First-principles data

r2SCAN+rVV10 run on monolayer arsenene on AuAl2(111) finished: work of separation without relaxation = 0.727 J/m2, interlayer distance = 2.53 Å, contact work function = 4.49 eV, vacuum level shift on adding the 2D layer = -0.222 eV